crystal  space group  system  theory  remark  result
SrGaAlTe4  No. 125  conduction electrons  HSE06 + spin-orbit coupling  -  Seebeck coefficient at 600 K and a carrier concentration of 1e+18 cm⁻³ -410 μV K⁻¹; Seebeck coefficient at 600 K and a carrier concentration of 1e+19 cm⁻³ -219 μV K⁻¹; Seebeck coefficient at 600 K and a carrier concentration of 1e+20 cm⁻³ -76 μV K⁻¹
Hf24.6La9.6Zr4.2O40.6N20.9 glass  -  -  r2SCAN+rVV10  a learned potential made the glass  density (d) 8.357 g cm⁻³; elastic modulus 132.188 GPa; average cation coordination number 6.039; average bond distance 2.232 Å; formation energy relative to the pure elements -3.013 eV per atom
MgNiCo5O12  No. 1  -  HSE06  -  computed energy band gap 2.48 eV
Tl3Pr2PmS6  No. 12  -  HSE06  4f levels left out  computed energy band gap 2.15 eV
BiSbOS2  No. 36  -  MACE-MPA-0+D3(BJ) (machine-learned potential)  -  mean atomic volume 21.3 Å^3/atom
La12Pd5In  No. 71  -  r²SCAN  -  5d orbital population per La atom (occupied states) 2.1; centroid of the occupied La 5d PDOS (EF = 0) -1.48 eV; 4f orbital population per La atom (occupied states) 0.1; centroid of the occupied La 4f PDOS (EF = 0) -1.66 eV; 4d orbital population per Pd atom (occupied states) 9.2; centroid of the occupied Pd 4d PDOS (EF = 0) -3.63 eV
InGeF5  C2/m  -  r2SCAN+rVV10  -  stiffness coefficient c46 -2.0 GPa
Nb3MnRh4  No. 51  -  r²SCAN  -  Fermi-level density of states 0.67 per eV per atom